{"formula": "cadmium selenogallate", "sg": "P-42m", "experimental value": "CdGa2Se4 (I-4): smallest direct gap 2.43 eV (optical absorption)", "xc": "DFT (LDA)", "calculated smallest direct gap [eV]": 0.869}
{"formula": "Ruddlesden–Popper Sr3Ti2O7", "sg": "I4/mmm", "case": "-4.5% biaxial strain in the (110) plane", "xc": "vdW-DF-cx", "calculated smallest direct gap [eV]": 2.015}
{"formula": "Au2 F8 Li1 Na1", "sg": "C2/m", "case": "+3.6% biaxial strain in the (001) plane, other dimensions held", "xc": "PBE0", "calculated smallest direct gap [eV]": 5.389, "energy relative to the unstrained cell [meV/atom]": 7.937, "mean in-plane stress, positive in tension [GPa]": 2.135}
{"formula": "NbCuSe2", "sg": "P63mc", "xc": "HISS", "remark": "doubtful", "calculated smallest direct gap [eV]": 1.733}
{"formula": "WTe2", "sg": "P-6m2", "xc": "HSEsol", "calculated smallest direct gap [eV]": 1.431}
{"formula": "Ti2PtSe6", "sg": "C2/m", "xc": "HISS", "remark": "doubtful", "calculated smallest direct gap [eV]": 0.502}
{"formula": "Ca1 Mg3 Se4", "sg": "Cm", "xc": "DFT-HSE06", "calculated smallest direct gap [eV]": 3.506}
{"formula": "Cd1 Ga1 In1 O4", "sg": "R3m", "xc": "evGW0@r²SCAN", "calculated smallest direct gap [eV]": 2.027}
{"formula": "kawazulite (Bi2Te2Se)", "case": "+1.5% uniaxial strain along [1-100], other dimensions held", "experimental value": "unstrained Bi2Te2Se (R-3m): band gap 0.29 eV (maximum of Bi2Te3-Bi2Se3 solid solutions, near this composition)", "xc": "DD-r²SCANH", "calculated smallest direct gap [eV]": 0.627}
{"formula": "Ag1 Ga1 Te4 Zn2", "sg": "I-42m", "xc": "DFT-HSE06", "calculated smallest direct gap [eV]": 1.623, "hole mass (harmonic mean over directions) [m_e]": 0.277}
{"formula": "ordered Rb2S0.5Se0.5", "sg": "P4/mmm", "case": "on the lattice of K4SSe", "xc": "DFT-HSE06", "calculated smallest direct gap [eV]": 3.112}
{"formula": "Al1 In1 S3", "sg": "R32", "xc": "TPSS", "calculated smallest direct gap [eV]": 1.948}